C13H17ClN4O4 (No. 4) was studied in r2SCAN+rVV10 shifted to the HSE06 gap, where its principal refractive index at 589 nm (41° from a) equals 1.58, its refractive index along the b axis at 589 nm equals 1.79 and its index of refraction at 589 nm for light polarized 48° from the c-axis equals 1.86.

CaYAgSe2S (No. 63) was studied in r2SCAN shifted to the HSE06 gap, where its a-axis refractive index at 589 nm equals 2.82, its refractive index along the b axis at 589 nm equals 2.82 and its refractive index nc at 589 nm equals 2.74.

Within r2SCAN+U shifted to the HSE06 gap, Sr2DyMoO6 (P21/c) is found to have a refractive index (589 nm, nearly ⊥ ab plane) of 1.39, a refractive index along the b axis at 589 nm of 1.83 and a principal refractive index at 589 nm (4° from a) of 1.92.

Within r2SCAN+rVV10 shifted to the HSE06 gap, Cs4ZnSb2 (No. 166) is found to have an ordinary-ray index of refraction at a wavelength of 589 nm of 2.62 and a refractive index nc at 589 nm of 3.50.

Rb3Mn2GeBr9 (No. 164) was studied in r2SCAN+U+rVV10 shifted to the HSE06 gap, where its ordinary-ray index of refraction at a wavelength of 589 nm equals 2.09 and its refractive index nc at 589 nm equals 2.08.

Within r2SCAN shifted to the HSE06 gap, Rb4U5O16Cl2 (No. 14) is found to have a principal refractive index at 589 nm (8° from a) of 1.90, a refractive index (589 nm, nearly ⊥ ab plane) of 1.91 and a refractive index along the b axis at 589 nm of 1.92.

Within r2SCAN+rVV10 shifted to the HSE06 gap, Pb3Po2I2 (No. 12) is found to have an index of refraction at 589 nm for light polarized 24° from the c-axis of 3.86, a refractive index along the b axis at 589 nm of 5.85 and a principal refractive index at 589 nm (15° from a) of 6.10.

Ba3NiON2 (No. 123) was studied in r2SCAN shifted to the HSE06 gap, where its ordinary-ray index of refraction at a wavelength of 589 nm equals 2.91 and its refractive index nc at 589 nm equals 3.21.

Within r2SCAN shifted to the HSE06 gap, InSb2O4Br (No. 123) is found to have an ordinary-ray index of refraction at a wavelength of 589 nm of 2.55 and a refractive index nc at 589 nm of 2.45.

Within r2SCAN+rVV10 shifted to the HSE06 gap, C9H6O2 (No. 2) is found to have a principal refractive index at 589 nm (30° from a) of 1.51, a n(589 nm) at 16° from the b axis of 1.97 and an index of refraction at 589 nm for light polarized 14° from the c-axis of 2.22.

Within r2SCAN shifted to the HSE06 gap, YBO3 (P-1) is found to have a principal refractive index at 589 nm (61° from a) of 1.75, an index of refraction at 589 nm for light polarized 33° from the c-axis of 1.83 and a principal refractive index at 589 nm (31° from a) of 1.85.

Within r2SCAN+rVV10 shifted to the HSE06 gap, NaAg2YBr6 (No. 146) is found to have an ordinary-ray index of refraction at a wavelength of 589 nm of 1.99 and a refractive index nc at 589 nm of 2.00.

Within r2SCAN shifted to the HSE06 gap, NaAuO (No. 139) is found to have an ordinary-ray index of refraction at a wavelength of 589 nm of 2.44 and a refractive index nc at 589 nm of 2.19.

Within r2SCAN shifted to the HSE06 gap, lanthanum orthotellurate (La2TeO6) (No. 14) is found to have a refractive index nc at 589 nm of 1.90, a RI (589 nm, ⊥ bc plane) of 1.93 and a refractive index along the b axis at 589 nm of 1.94.

Within r2SCAN+U+rVV10 shifted to the HSE06 gap, KBiVBr6 (P-31c) is found to have an ordinary-ray index of refraction at a wavelength of 589 nm of 2.10 and a refractive index nc at 589 nm of 2.01.

Within r2SCAN+U shifted to the HSE06 gap, KTlNiF6 (P-31c) is found to have an ordinary-ray index of refraction at a wavelength of 589 nm of 1.54 and a refractive index nc at 589 nm of 1.48.

InGeF5 (No. 12) was studied in r2SCAN+rVV10 shifted to the HSE06 gap, where its principal refractive index at 589 nm (23° from a) equals 1.64, its refractive index along the b axis at 589 nm equals 1.68 and its index of refraction at 589 nm for light polarized 58° from the c-axis equals 1.69.

CoC4O4·6H2O (P21/c) was studied in r2SCAN+U+rVV10 shifted to the HSE06 gap, where its refractive index along the b axis at 589 nm equals 1.57, its index of refraction at 589 nm for light polarized 25° from the c-axis equals 1.60 and its principal refractive index at 589 nm (31° from a) equals 1.82.

UO2(OH)2 (Pbca) was studied in r2SCAN+rVV10 shifted to the HSE06 gap, where its a-axis refractive index at 589 nm equals 1.80, its refractive index along the b axis at 589 nm equals 1.77 and its refractive index nc at 589 nm equals 1.95. In the lab, it shows a refractive index of 1.735 (β, at 589 nm, least principal value).

KBaFeF6 (No. 149) was studied in r2SCAN+U shifted to the HSE06 gap, where its ordinary-ray index of refraction at a wavelength of 589 nm equals 1.47 and its refractive index nc at 589 nm equals 1.46.

Within r2SCAN+rVV10 shifted to the HSE06 gap, FrLuHgS3 (Cmcm) is found to have an a-axis refractive index at 589 nm of 2.40, a refractive index along the b axis at 589 nm of 2.31 and a refractive index nc at 589 nm of 2.56.

Within r2SCAN shifted to the HSE06 gap, Na2PuF6 (No. 71) is found to have an a-axis refractive index at 589 nm of 1.50, a refractive index along the b axis at 589 nm of 1.53 and a refractive index nc at 589 nm of 1.54.

mullite-type GdMn2O5 was studied in r2SCAN+U shifted to the HSE06 gap, where its a-axis refractive index at 589 nm equals 2.26, its refractive index along the b axis at 589 nm equals 2.41 and its refractive index nc at 589 nm equals 2.44.

Within r2SCAN+rVV10 shifted to the HSE06 gap, CsNaCeS3 (No. 11) is found to have a principal refractive index at 589 nm (21° from a) of 2.21, an index of refraction at 589 nm for light polarized 38° from the c-axis of 2.51 and a refractive index along the b axis at 589 nm of 2.55.